Q: What does r2SCAN+U give for Li11Mn12(BO3)12 (#1) (remark: the magnetic order is undecided)?
A: The net moment is 1.00 μB per formula unit.

Q: What does r2SCAN+rVV10 give for Sc4AlZrN4 (P63/mmc)?
A: The total magnetic moment is 0.00 μB per formula unit.

Q: What does r²SCAN give for Pt5Al2O4 (#164)?
A: The net magnetic moment is 0.00 μB/formula unit.

Q: What does HISS give for La2NiTiO6 (#148) (remark: not the ground state)?
A: The total spin moment is 2.0 μB per formula unit.

Q: What does r2SCAN+rVV10 give for BeAl2O4 (Pnma)?
A: The total spin moment is 0.00 μB/formula unit.

Q: What does r2SCAN+rVV10 give for La2CuSnO6 (P21/c)?
A: The magnetic moment is 0.00 μB/formula unit.

Q: What does r2SCAN+D4 give for BiZr4Te3 (Pmmn)?
A: The net moment is 0.00 μB per formula unit.

Q: What does r²SCAN give for RbSc(SeO3)2 (#148)?
A: The total magnetic moment is 0.00 μB/formula unit.

Task: estimate the r2SCAN+rVV10 result for silicon disulfide (#186).
Answer: total magnetic moment 0.00 μB per formula unit

Task: estimate the r²SCAN result for Rh2InAl (#225).
Answer: total magnetic moment 0.00 μB/formula unit

Q: What does r2SCAN+rVV10 give for LiPrBr2 (#194) (remark: 4f moments left out)?
A: The magnetic moment per formula unit is 0.00 μB.

Q: What does r2SCAN+rVV10 give for KAu2Bi (#129)?
A: The net moment is 0.00 μB/formula unit.